Calculated properties

Task: estimate the HSE06 with spin–orbit coupling result for valence-band holes in KAg2SbS4 in I-42m, #121.
Answer: thermopower at 600 K for a doping level of 1e+18 cm⁻³ 518 uV/K, thermopower at 600 K for a doping level of 1e+19 cm⁻³ 322 uV/K, thermopower at 600 K for a doping level of 1e+20 cm⁻³ 148 uV/K and thermopower at 600 K for a doping level of 1e+21 cm⁻³ 83 uV/K

Task: estimate the r2SCAN result for the In-Ga-Sn compound InGa3Sn3 in R-3, #148.
Answer: CIE L* 93, CIELAB red-green coordinate a* 0.00, b* 0.00 and chroma C* 1

Q: What does r2SCAN give for the (110) surface of MgV2O6 in C2/c (ending in O (out of VO) over V (out of VO) and O, from the bulk band edges)?
A: The E_vac − E_CBM is 5.91 eV.

Task: estimate the PBEsol result for HgSnSTe in I-4m2, #119.
Answer: reflectance R at λ = 589 nm 60.18 %, n(589 nm) 3.754, n(193 nm) 1.296 and k at 193 nm 1.736

Q: What does r2SCAN+rVV10 give for Pt3In2As4 in Pca21 (no spin)?
A: The volume per atom is 19.1 Å^3/atom.

Task: estimate the r2SCAN result for CuFeSe4 in P21/c.
Answer: net magnetic moment μ 0.00 Bohr magnetons per atom

Q: What does vdW-DF3-opt2 give for chalcopyrite cadmium silicon arsenide?
A: The a is 5.924 Å and the unit-cell parameter c is 11.003 Å.
Experimentally, it has a = 5.884, c = 10.882 Å (chalcopyrite, 298 K).

Q: What does HSE06 give for C16H19NO in P-1, #2?
A: The computed band gap is 3.57 eV.

Q: What does LDA give for KHSO3 in P-1, #2?
A: The volume per atom is 11.8 Å^3/atom.

Q: What does r2SCAN+rVV10 give for In(HF2)F2 in C2/c, #15?
A: The effective mass of holes in the a direction is 1.3 m₀ and the effective mass of holes along c* is 29 m₀.

Task: estimate the r2SCAN result for the (001) face of Mn-Fe compound MnFe2 in Fmmm, #69 (film 17.9 angstroms in thickness) (remark: doubtful: it includes the strain energy of another functional's geometry).
Answer: surface energy γ 2.71 J m⁻²

Task: estimate the r2SCAN result for the (103) face of LaScSi (lanthanum scandium silicide) in I4/mmm, #139 (outermost layer a half-occupied layer of Sc, subsurface Si).
Answer: outward shift δz of outer Sc atoms with respect to mid-slab -0.12 Å